Computed values

## Zn2AgZr [Cmcm]
r2SCAN results
distance to the convex hull: 113 meV per atom
cohesive energy of the solid: 3.04 eV per atom
total density of states (TDOS) at E_F: 0.61 per eV per atom
band value of the electronic specific heat coefficient: 5.72 mJ/(mol K²)
ρ: 8.05 g/cm³

## Pt4Pd4Mo [I4/mmm]
r2SCAN results
distance to the convex hull: 0.0 meV per atom
cohesive energy of the solid: 5.14 eV per atom
total density of states (TDOS) at E_F: 1.05 per eV per atom
band value of the electronic specific heat coefficient: 22.32 mJ/(mol K²)
ρ: 15.93 g/cm³
ΔH_f (incl. SOC): -0.161 eV per atom

## PtCu2Se4 [Imma]
r2SCAN results
distance to the convex hull: 51 meV per atom
cohesive energy of the solid: 3.63 eV per atom
total density of states (TDOS) at E_F: 0.49 per eV per atom
band value of the electronic specific heat coefficient: 8.12 mJ/(mol K²)
ρ: 7.60 g/cm³
ΔH_f (incl. SOC): -0.260 eV per atom

## Ti2MgC [R-3m]
r2SCAN results
distance to the convex hull: 16 meV per atom
cohesive energy of the solid: 5.22 eV per atom
total density of states (TDOS) at E_F: 0.55 per eV per atom
band value of the electronic specific heat coefficient: 5.16 mJ/(mol K²)
ρ: 3.57 g/cm³